Simulation summary

compound & symmetry & functional & remark & total magnetic moment per formula unit [μB] \\
\hline
LaMnSbO$_6$ & P312 & AM05 & other calculations of this phase find no net moment & 3.00 \\